[DFT-r2SCAN] CdZnAlAsSe2 in P2: calculated least direct gap = 1.39 eV
[DFT-HSE06] ScCeS3 in #63: calculated least direct gap = 1.71 eV
[DFT-r2SCAN] Al2ZnSiN4 in #111: calculated least direct gap = 3.50 eV
[DFT-HSE06] RhMg2Na3O6 in #12: calculated least direct gap = 1.54 eV
[DFT-HSE06] TiZrEuSrO6 in #216: calculated least direct gap = 1.49 eV
[PBE0] SrCl2F4 in #70: calculated least direct gap = 5.51 eV, calculated band gap with spin-orbit coupling = 5.38 eV, density = 3.12 g/cm³, energy above competing phases = 97 meV/atom
[CAM-B3LYP] ZnIn2Te4 in I-4, on the r2SCAN+rVV10 structure: calculated least direct gap = 4.03 eV; vs expt.: smallest direct gap 1.87 eV (reflectivity)
[DFT-HSE06] orthorhombic perovskite yttrium scandate: calculated least direct gap = 6.34 eV
[DFT-HSE06] PtMnS4 in #12: calculated least direct gap = 1.05 eV, calculated band gap with spin-orbit coupling = 0.97 eV
[DFT-HSE06] InAl4S7 in Pmn21: calculated least direct gap = 1.44 eV
[DFT-HSE06] AgLiI2 in #156: calculated least direct gap = 3.35 eV, calculated band gap with spin-orbit coupling = 3.07 eV, calculated least direct gap with spin-orbit coupling = 3.07 eV
[DFT-HSE06] ordered Sr0.25Ca0.75HfO3 in #6: calculated least direct gap = 6.07 eV
[HSEsol] ZnSc2O4 in Fd-3m: calculated least direct gap = 4.88 eV, density = 4.48 g/cm³, energy above competing phases = 40 meV/atom
[DFT-HSE06] NiCuF5 in #71: calculated least direct gap = 2.57 eV
[HSE06+D3] Na6Si3OS8 in #14: calculated least direct gap = 4.86 eV
[DFT-HSE06] Ca2Rb2CsF7 in #139: calculated least direct gap = 8.34 eV, calculated band gap with spin-orbit coupling = 8.26 eV
[DFT-HSE06] Bi4As2S3 in #164: calculated least direct gap = 1.09 eV
[DFT-HSE06] Fe2SiO4 (ferrous orthosilicate) in #62: calculated least direct gap = 3.19 eV
[DFT-r2SCAN] AuPdF5 in #15: calculated least direct gap = 0.42 eV, calculated band gap with spin-orbit coupling = 0.20 eV
[DFT-HSE06] C12H15ClN2OS in #2: calculated least direct gap = 4.91 eV, calculated band gap with spin-orbit coupling = 4.91 eV
[DFT-HSE06] SnHf3O8 in #3: calculated least direct gap = 5.65 eV, density = 8.90 g/cm³, energy above competing phases = 31 meV/atom
[DFT-HSE06] Cr2BaS3 in #63: calculated least direct gap = 0.84 eV
[DFT-r2SCAN] ordered In0.75Ga0.25N in #31: calculated least direct gap = 0.44 eV
[DFT-HSE06] BaLi4Sb2 in #166: calculated least direct gap = 1.70 eV
[GW (G0W0@r²SCAN)] LaBa2SbO6 in #148: calculated least direct gap = 6.52 eV, quasiparticle weight at valence top = 0.77, quasiparticle weight at conduction bottom = 0.83, calculated band gap with spin-orbit coupling = 6.41 eV, calculated least direct gap with spin-orbit coupling = 6.53 eV
[r²SCAN+U] Ni4VO4(PO4)F2 in Cc: calculated least direct gap = 3.07 eV
[DFT-HSE06] LuOF (lutetium oxyfluoride) in #166: calculated least direct gap = 7.01 eV, calculated band gap with spin-orbit coupling = 6.93 eV
[DFT-HSE06] Mn11As4Te5 in #67: calculated least direct gap = 1.55 eV
[DFT-HSE06] Ag2TeCl6 in #148: calculated least direct gap = 3.56 eV
[r²SCAN+rVV10] Rb3BiSc2Se6 in C2/m: calculated least direct gap = 2.57 eV, calculated band gap with spin-orbit coupling = 2.14 eV
[DFT-r2SCAN] CuBi3S5 in #12: calculated least direct gap = 0.29 eV, calculated band gap with spin-orbit coupling = 0.09 eV
[DFT-HSE06] PbAg2F6 in #2: calculated least direct gap = 2.45 eV, calculated band gap with spin-orbit coupling = 2.30 eV